Computed values

[r2SCAN+rVV10] triclinic C14H15ClCuN2O7 (P-1): Vzz(Cu) = 12.6 ×10²¹ V/m², copper electric field gradient (EFG) asymmetry parameter = 0.75, magnitude of CQ(Cu) = 67.3 MHz, highest Cu NQR frequency = 36.7 MHz, Vzz(Cl) = 13.1 ×10²¹ V/m², chlorine electric field gradient (EFG) asymmetry parameter = 0.18
[r2SCAN] monoclinic Al2 Nb1 Pt8 (C2/m): Vzz(Nb) = -3.70 ×10²¹ V/m², niobium electric field gradient (EFG) asymmetry parameter = 0.32, magnitude of CQ(Nb) = 28.7 MHz, highest Nb NQR frequency = 4.74 MHz, Vzz(Al) = -1.13 ×10²¹ V/m², aluminum electric field gradient (EFG) asymmetry parameter = 0.96
[r2SCAN+rVV10] orthorhombic Ba2 Ge1 S4 (Pnma): Vzz(Ge) = 1.72 ×10²¹ V/m², germanium electric field gradient (EFG) asymmetry parameter = 0.17, magnitude of CQ(Ge) = 8.16 MHz, highest Ge NQR frequency = 1.36 MHz
[r2SCAN] Sc2RhAl (P4/mmm): Vzz(Sc) = 0.37 ×10²¹ V/m², scandium electric field gradient (EFG) asymmetry parameter = 0.00, magnitude of CQ(Sc) = 1.97 MHz, highest Sc NQR frequency = 0.421 MHz, Vzz(Rh) = -3.29 ×10²¹ V/m², rhodium electric field gradient (EFG) asymmetry parameter = 0.00
[r2SCAN] Sc2Ti2Sn2N (I4/mmm): Vzz(Sc) = -2.69 ×10²¹ V/m², scandium electric field gradient (EFG) asymmetry parameter = 0.07, magnitude of CQ(Sc) = 14.3 MHz, highest Sc NQR frequency = 3.06 MHz, Vzz(Ti) = -7.61 ×10²¹ V/m², titanium electric field gradient (EFG) asymmetry parameter = 0.14
[r2SCAN] tetragonal Al2 Mg1 Rh3 (P4/mmm): Vzz(Mg) = 0.19 ×10²¹ V/m², magnesium electric field gradient (EFG) asymmetry parameter = 0.00, magnitude of CQ(Mg) = 0.906 MHz, highest Mg NQR frequency = 0.272 MHz, Vzz(Al) = -0.16 ×10²¹ V/m², aluminum electric field gradient (EFG) asymmetry parameter = 0.00
[r2SCAN] orthorhombic Ca3 Pd1 Rh1 (Fmmm): Vzz(Rh) = -11.3 ×10²¹ V/m², rhodium electric field gradient (EFG) asymmetry parameter = 0.63, Vzz(Pd) = 4.75 ×10²¹ V/m², palladium electric field gradient (EFG) asymmetry parameter = 0.92, magnitude of CQ(Pd) = 75.8 MHz, highest Pd NQR frequency = 20.3 MHz
[r2SCAN+rVV10] tetragonal Ba1 P1 Sc1 (P4/nmm): Vzz(Ba) = -5.44 ×10²¹ V/m², barium electric field gradient (EFG) asymmetry parameter = 0.00, magnitude of CQ(Ba) = 31.0 MHz, highest Ba NQR frequency = 15.5 MHz, Vzz(Sc) = 0.14 ×10²¹ V/m², scandium electric field gradient (EFG) asymmetry parameter = 0.00
[r2SCAN] orthorhombic Ca1 Si1 (Cmcm): Vzz(Si) = 2.87 ×10²¹ V/m², silicon electric field gradient (EFG) asymmetry parameter = 0.76
[r2SCAN] cubic B6 Ni20 Sc3 (Fm-3m): Vzz(B) = 0.09 ×10²¹ V/m², boron electric field gradient (EFG) asymmetry parameter = 0.00, magnitude of CQ(B) = 0.085 MHz, highest B NQR frequency = 0.042 MHz
[r2SCAN+rVV10] triclinic C7H6BFO2 (P-1): Vzz(B) = 2.84 ×10²¹ V/m², boron electric field gradient (EFG) asymmetry parameter = 0.59, magnitude of CQ(B) = 2.79 MHz, highest B NQR frequency = 1.47 MHz, Vzz(F) = 27.1 ×10²¹ V/m², fluorine electric field gradient (EFG) asymmetry parameter = 0.19
[r2SCAN+rVV10] tetragonal Ac2 Al1 Rb1 S5 (I4/mcm): Vzz(Rb) = -3.57 ×10²¹ V/m², rubidium electric field gradient (EFG) asymmetry parameter = 0.00, magnitude of CQ(Rb) = 11.5 MHz, highest Rb NQR frequency = 5.77 MHz, Vzz(Al) = -1.35 ×10²¹ V/m², aluminum electric field gradient (EFG) asymmetry parameter = 0.00
[r2SCAN] hexagonal Pd6 Sb2 Si1 (P-62m): Vzz(Si) = -1.17 ×10²¹ V/m², silicon electric field gradient (EFG) asymmetry parameter = 0.00, Vzz(Sb) = 11.9 ×10²¹ V/m², antimony electric field gradient (EFG) asymmetry parameter = 0.00, magnitude of CQ(Sb) = 157 MHz, highest Sb NQR frequency = 47.0 MHz
[r2SCAN] monoclinic Cs1 K3 Mg2 Sn2 (Pm): Vzz(Cs) = -5.06 ×10²¹ V/m², cesium electric field gradient (EFG) asymmetry parameter = 0.20, magnitude of CQ(Cs) = 0.420 MHz, highest Cs NQR frequency = 0.090 MHz, Vzz(Mg) = -4.03 ×10²¹ V/m², magnesium electric field gradient (EFG) asymmetry parameter = 0.07
[r2SCAN+rVV10] monoclinic Ni2 Se6 Ta1 (C2/m): Vzz(Ni) = 1.98 ×10²¹ V/m², nickel electric field gradient (EFG) asymmetry parameter = 0.46, magnitude of CQ(Ni) = 7.77 MHz, highest Ni NQR frequency = 4.02 MHz, Vzz(Ta) = 12.7 ×10²¹ V/m², tantalum electric field gradient (EFG) asymmetry parameter = 0.73
[r2SCAN] tetragonal Au1 Ba1 Zn3 (I4mm): Vzz(Ba) = 2.07 ×10²¹ V/m², barium electric field gradient (EFG) asymmetry parameter = 0.00, magnitude of CQ(Ba) = 11.8 MHz, highest Ba NQR frequency = 5.90 MHz
[r2SCAN+U] Na2VO(P2O7) (P21/c): Vzz(V) = 0.73 ×10²¹ V/m², vanadium electric field gradient (EFG) asymmetry parameter = 0.40, magnitude of CQ(V) = 0.919 MHz, highest V NQR frequency = 0.194 MHz
[r2SCAN] orthorhombic Nb2 Sn1 Ta1 (Ama2): Vzz(Ta) = -3.79 ×10²¹ V/m², tantalum electric field gradient (EFG) asymmetry parameter = 0.83, magnitude of CQ(Ta) = 291 MHz, highest Ta NQR frequency = 57.7 MHz, Vzz(Sn) = -1.50 ×10²¹ V/m², tin electric field gradient (EFG) asymmetry parameter = 0.20
[r2SCAN] monoclinic Pt2 Si2 Zn1 (C2/m): Vzz(Zn) = -11.1 ×10²¹ V/m², zinc electric field gradient (EFG) asymmetry parameter = 0.48, magnitude of CQ(Zn) = 32.9 MHz, highest Zn NQR frequency = 9.47 MHz, Vzz(Si) = 2.63 ×10²¹ V/m²
[r2SCAN] Ce3NiPt2InSn2 (Amm2): Vzz(Ni) = -2.53 ×10²¹ V/m², nickel electric field gradient (EFG) asymmetry parameter = 0.87, magnitude of CQ(Ni) = 9.90 MHz, highest Ni NQR frequency = 5.53 MHz, Vzz(In) = 4.70 ×10²¹ V/m²
[r2SCAN+U] rhombohedral Al1 Bi2 Cr1 O6 (R3): Vzz(Al) = 0.43 ×10²¹ V/m², aluminum electric field gradient (EFG) asymmetry parameter = 0.00, magnitude of CQ(Al) = 1.51 MHz, highest Al NQR frequency = 0.453 MHz, Vzz(Cr) = 0.44 ×10²¹ V/m², chromium electric field gradient (EFG) asymmetry parameter = 0.00
[r2SCAN] BaRh5Si3 (Cmcm): Vzz(Ba) = 5.21 ×10²¹ V/m², barium electric field gradient (EFG) asymmetry parameter = 0.65, magnitude of CQ(Ba) = 29.7 MHz, highest Ba NQR frequency = 15.9 MHz
[r2SCAN] Ag3Zn (P63/mmc): Vzz(Ag) = -1.55 ×10²¹ V/m², silver electric field gradient (EFG) asymmetry parameter = 0.95, Vzz(Zn) = -0.66 ×10²¹ V/m², zinc electric field gradient (EFG) asymmetry parameter = 0.00, magnitude of CQ(Zn) = 1.96 MHz, highest Zn NQR frequency = 0.587 MHz
[r2SCAN] orthorhombic F3 Rb2 (Cmc21): Vzz(Rb) = 3.49 ×10²¹ V/m², rubidium electric field gradient (EFG) asymmetry parameter = 0.38, magnitude of CQ(Rb) = 11.3 MHz, highest Rb NQR frequency = 5.77 MHz
[r2SCAN+rVV10] monoclinic Al1 Pd1 Te4 (C2/m): Vzz(Pd) = -1.71 ×10²¹ V/m², palladium electric field gradient (EFG) asymmetry parameter = 0.75, magnitude of CQ(Pd) = 27.3 MHz, highest Pd NQR frequency = 7.51 MHz, Vzz(Al) = 0.63 ×10²¹ V/m², aluminum electric field gradient (EFG) asymmetry parameter = 0.58
[r2SCAN] trigonal Ga2 Mg1 Pt2 Y1 (P-3m1): Vzz(Ga) = 11.4 ×10²¹ V/m², gallium electric field gradient (EFG) asymmetry parameter = 0.00, magnitude of CQ(Ga) = 47.3 MHz, highest Ga NQR frequency = 23.6 MHz
[r2SCAN] triclinic Cu1 K1 O8 S2 (P-1): Vzz(K) = -2.25 ×10²¹ V/m², potassium electric field gradient (EFG) asymmetry parameter = 0.27, magnitude of CQ(K) = 3.28 MHz, highest K NQR frequency = 1.66 MHz, Vzz(Cu) = -16.9 ×10²¹ V/m², copper electric field gradient (EFG) asymmetry parameter = 0.01
[r2SCAN+rVV10] rhombohedral Mo1 Se10 V4 (R3m): Vzz(Mo) = -7.34 ×10²¹ V/m², molybdenum electric field gradient (EFG) asymmetry parameter = 0.00, magnitude of CQ(Mo) = 3.91 MHz, highest Mo NQR frequency = 1.17 MHz
[r2SCAN] orthorhombic Mg2 Rh1 Te1 (Cmcm): Vzz(Rh) = -5.34 ×10²¹ V/m², rhodium electric field gradient (EFG) asymmetry parameter = 0.73, Vzz(Te) = -16.7 ×10²¹ V/m², tellurium electric field gradient (EFG) asymmetry parameter = 0.04
[r2SCAN+rVV10] trigonal Br6 Na1 Te1 Tl1 (P-31c): Vzz(Na) = 0.166 ×10²¹ V/m², sodium electric field gradient (EFG) asymmetry parameter = 0.00, magnitude of CQ(Na) = 0.417 MHz, highest Na NQR frequency = 0.209 MHz, Vzz(Tl) = 0.10 ×10²¹ V/m², thallium electric field gradient (EFG) asymmetry parameter = 0.00
[r2SCAN+U] double perovskite Ca2MnReO6: Vzz(Ca) = -2.44 ×10²¹ V/m², calcium electric field gradient (EFG) asymmetry parameter = 0.37, magnitude of CQ(Ca) = 2.41 MHz, highest Ca NQR frequency = 0.508 MHz, Vzz(Mn) = 3.11 ×10²¹ V/m², manganese electric field gradient (EFG) asymmetry parameter = 0.48
[r2SCAN] monoclinic As2 P3 Sc6 Se1 (C2/m): Vzz(As) = 0.26 ×10²¹ V/m², arsenic electric field gradient (EFG) asymmetry parameter = 0.33, magnitude of CQ(As) = 1.95 MHz, highest As NQR frequency = 0.994 MHz, Vzz(Se) = -1.32 ×10²¹ V/m², selenium electric field gradient (EFG) asymmetry parameter = 0.70